Computed values

[r²SCAN with HSE06's shift] a-Hf–Si–O–N (19.9 at.% Hf, 18.3 at.% Si, 32.8 at.% O and 29.1 at.% N) (remark: a learned potential made the glass): calculated Eg (Tauc) = 3.777 eV, refractive index n at λ = 633 nm = 2.110
[r²SCAN+U] PdVF6 [P-1]: average Bader volume of Pd = 14.6 Å3, average Bader volume of V = 6.5 Å3, average Bader volume of F = 13.7 Å3
[DSH] Ga2AlP2As [P3m1], +3.6% biaxial strain in the (0001) plane, other dimensions held: calculated energy gap = 1.76 eV
[r²SCAN with HSE06's shift] a-SiTeSe (atomic ratio Si:Te:Se = 28:65:7) (remark: a learned potential made the glass; this method failed a lab check: Tauc gap, between like materials): calculated Eg (Tauc) = 1.237 eV
[r²SCAN] Ba2Au2In [P4/mbm]: calculated energy gap = 0.00 eV
[sX-LDA] (11-20) PbCd2STe2 surface [No. 156], 7.0 Å thin film: calculated min. direct gap = 1.990 eV
[OFR2] NbRu3 [No. 25]: mean atomic volume = 14.4 A^3/atom
[r²SCAN+rVV10 with HSE06 band edges] BaI2(001)/B6O(10-11) heterojunction: valence band offset ΔEv (positive if lower in B6O) = -0.96 eV, conduction band offset ΔEc (positive if lower in B6O) = 0.13 eV